DFT results

Formula, Symmetry, Functional, Result
Rb2CrVS4, C2/c, r2SCAN+rVV10, formation energy per atom -1.21 eV/atom
Cs2ThCl6, P-3m1, r2SCAN+rVV10, Cs root mean square displacement (1D RMSD) at 298 K 0.169 angstrom; Th root mean square displacement (1D RMSD) at 298 K 0.129 angstrom; Cl root mean square displacement (1D RMSD) at 298 K 0.182 angstrom
SrP2O6 (strontium metaphosphate), P2_1, r²SCAN, distance between the nearest phosphorus and oxygen atoms 1.49 angstrom; distance between the nearest strontium and oxygen atoms 2.50 angstrom
Ra(H2PO2)2, Ccce, r2SCAN+rVV10, average Bader volume of Ra 28.1 Å^3; average Bader volume of H 9.8 Å^3; average Bader volume of P 4.8 Å^3; average Bader volume of O 18.0 Å^3